Y2Co14Ga3 [R3m] was studied in r²SCAN, where its ρλ product along the least favorable axis equals 21.2 ×10⁻¹⁶ Ω m² and its current spin polarisation P equals 91 %.
Sr2ScGaO5 [Ima2] was studied in r2SCAN shifted to the HSE06 gap, where its refractive index in the long-wavelength limit equals 1.85, its electronic part of the relative permittivity (ε_el) equals 3.43, its refractive index at a wavelength of 589 nm equals 1.88, its long-wavelength birefringence equals 0.027, its Δn at 589 nm equals 0.028 and its Abbe's number equals 40.
Within r²SCAN, Cs2Ge2Si2O9 [P-3] is found to have a ρ_calc of 3.57 g/cm³, an energy above the convex hull of competing phases of 64 meV per atom and a cohesive energy of 5.26 eV/atom.
Within HSE06, BaAc2PtO5 [P4/mbm] is found to have a computed band gap of 3.61 eV.
MnAl2Se2S2 [C2] (absolute temperature 300 K) was studied in r²SCAN, where its 100 × F_cubic/F_harmonic at classical thermal displacements equals 19, its four-phonon scattering as a percentage of all scattering of heat-carrying phonons equals 9 and its percent of lattice heat conduction due to interband phonon tunneling equals 1.
Within r²SCAN, NdY3S6 [P21/m] (at 600 K) is found to have a phonon thermal conductivity (κ_ph) of 1.8 W m-1 K-1, a κ_L (isotopically pure) of 1.8 W m-1 K-1, a κ_lat (grain size 100 nm) of 1.5 W m-1 K-1, a lattice thermal diffusivity α_L of 1.0 mm²/s, a C_V of 1.71 MJ/(m³ K) and a heat-capacity-weighted relative anharmonic linewidth (% of phonon frequency) of 3.4.
Hf2TiPd4As4 [Pm] was studied in r²SCAN, where its 5d-projected electron count per Hf site in the occupied bands equals 3.1, its mean energy of the filled hafnium 5d states measured from the Fermi level equals -3.27 eV, its 3d-projected electron count per Ti site in the occupied bands equals 2.8, its mean energy of the filled titanium 3d states measured from the Fermi level equals -2.26 eV, its 4d-projected electron count per Pd site in the occupied bands equals 9.2 and its mean energy of the filled palladium 4d states measured from the Fermi level equals -3.78 eV.
Within r²SCAN, a vacancy of O next to a vacancy of Zn in InGaZnO4 [P2/m] (an ordered alloy) (remark: at or just beyond a band edge in HSE06) is found to have a (0/2−) transition level above the valence band of 2.20 eV.
Within r²SCAN, CsH3Se2O8 [P2_1/c] is found to have a ∂E_g/∂p of 35.2 meV/GPa, a computed volume deformation potential of the band gap a_V of -0.49 eV, a computed logarithmic volume derivative of the minimum direct bandgap of -0.59 eV and a bulk modulus (K) of 13.9 GPa.
CuAgGa4As2Te4 [C222] was studied in r²SCAN, where its atomic volume equals 26.8 Å³/atom.
KErS2 [R-3m] was studied in r2SCAN+rVV10 and r2SCAN, where its strongest infrared line wavenumber equals 188 1/cm, its IR intensity of the most intense mode equals 1065 km/mol, its total IR intensity equals 1360 km/mol and its maximum polar LO phonon wavenumber equals 307 1/cm.
Within r²SCAN, the MgIrP(001) surface [P2_1/c] (outermost layer P, subsurface Mg) is found to have a surface relaxation Δz of the outer P atoms (relative to the slab center, outward positive) of 0.15 angstrom.
Within r²SCAN, Zr9W4B [P63/mmc] is found to have a V_zz at the B nucleus of -0.80 ×10²¹ V/m², a η_Q(B) of 0.00, a magnitude of C_Q(B) of 0.781 MHz and a B NQR frequency ν_NQR (highest line) of 0.390 MHz.
Within r2SCAN+rVV10, PdO2 [P6_3mc] is found to have an rms vibrational amplitude of palladium along a single axis at T = 0 K of 0.030 angstrom and an rms vibrational amplitude of oxygen along a single axis at T = 0 K of 0.050 angstrom.
Within r²SCAN, monoclinic MnV2O6 is found to have a ρ_calc of 4.18 g/cm³, an energy above the convex hull of competing phases of -15 meV per atom and a cohesive energy of 5.75 eV/atom.
HfZrCSe [P6_3mc] was studied in r²SCAN, where its formation energy per atom equals -1.35 eV/atom.
Within r²SCAN, TiTa3Nb4 [P4/mmm] is found to have an average Ti Bader charge of 0.95 e, an average Ta Bader charge of -0.25 e and an average Nb Bader charge of -0.05 e.
NaLiHSiB3O8 [P2_1/c] was studied in r²SCAN, where its ΔE_hull equals 0.0 meV per atom, its cohesive energy equals 5.91 eV/atom and its ρ_calc equals 2.47 g/cm³.
Within r2SCAN + SOC, p-type conduction in Ca2ZnWN4 [Pmn2_1] (remark: The holes are so heavy that they may hop rather than move in bands, which the calculation assumes) is found to have a Seebeck coefficient α for a doping density of 1e+18/cm³ at 900 K of 874 μV K⁻¹, a Seebeck coefficient α for a doping density of 1e+19/cm³ at 900 K of 675 μV K⁻¹, a Seebeck coefficient α for a doping density of 1e+20/cm³ at 900 K of 477 μV K⁻¹ and a Seebeck coefficient α for a doping density of 1e+21/cm³ at 900 K of 279 μV K⁻¹.
Within r²SCAN, the CaNi2P2(001) surface [I4/mmm] (outermost layer a half-occupied layer of Ca, subsurface P) is found to have an E_surf of 1.20 J/m2.
Within r²SCAN, the (110) surface of wurtzite-stannite Cu2ZnGeS4 [Pmn21] (ending in ZnS over CuS) is found to have a surface relaxation Δz of the outer Zn atoms (relative to the slab center, outward positive) of -0.57 angstrom and a surface relaxation Δz of the outer S atoms (relative to the slab center, outward positive) of 0.09 angstrom.
Within r²SCAN, Pt3CuB [C2/m] is found to have a V_zz at the Cu nucleus of 2.16 ×10²¹ V/m², a η_Q(Cu) of 0.17, a magnitude of C_Q(Cu) of 11.5 MHz, a Cu NQR frequency ν_NQR (highest line) of 5.76 MHz and a η_Q(B) of 0.19.
Rb3LaAc2Se6 [C2/m] was studied in r2SCAN+rVV10, where its formation energy per atom equals -2.09 eV/atom.
Within r2SCAN+rVV10, GeSiTe3 [P-31m] is found to have a shear modulus of 13 GPa and an elastic modulus (E) of 35 GPa.
Within HSE06, TiMnCoGe [F-43m] is found to have a computed band gap of 1.21 eV.
Cr2SnTeO8 [Cmmm] (at 300 K) was studied in r2SCAN+U, where its frequency ω at which the normalized cumulative κ_L of 100 nm grains reaches 50% equals 141 1/cm and its frequency ω at which the normalized cumulative κ_L of 100 nm grains reaches 90% equals 302 1/cm.
monolayer WSi2N4 on CoSi2(111) was studied in r2SCAN+rVV10 with HSE06 band edges (remark: this method failed a lab check: a barrier's change between two contacts, against spectra), where its Schottky barrier to the conduction band equals 1.879 eV and its Schottky barrier to the valence band equals 0.815 eV.
the ordered Sc0.25Al0.75N(11-1) surface [Cm] (outermost layer Al2N2, subsurface ScAlN2, from the bulk band edges) was studied in HSE06, where its surface electron affinity equals 2.02 eV.
Within r2SCAN+rVV10, a V3Ge(110)/BeO(11-20) stack is found to have a shortest film–substrate distance of 1.93 angstrom and a potential step due to the interface dipole of 0.268 eV.
Within r²SCAN, Rh5Zn2GaB2 [P4/mbm] is found to have a rhodium 4d density of states at the Fermi energy per eV per rhodium atom of 0.31, a zinc 3d density of states at the Fermi energy per eV per zinc atom of 0.007, a gallium 4s density of states at the Fermi energy per eV per gallium atom of 0.016, a gallium 4p density of states at the Fermi energy per eV per gallium atom of 0.16 and a boron 2p density of states at the Fermi energy per eV per boron atom of 0.13.
Within r²SCAN, Y3In5 [Cmcm] is found to have a B_0 of 63 GPa.
Within r²SCAN, YScO2Te [P2_1/m] is found to have a root-mean-square displacement of yttrium atoms along a at 298 K of 0.079 angstrom, a root-mean-square displacement of yttrium atoms along b at 298 K of 0.070 angstrom, a u_rms of Y along c at 298 K of 0.071 angstrom, a root-mean-square displacement of scandium atoms along a at 298 K of 0.084 angstrom, a root-mean-square displacement of scandium atoms along b at 298 K of 0.082 angstrom and a u_rms of Sc along c at 298 K of 0.072 angstrom.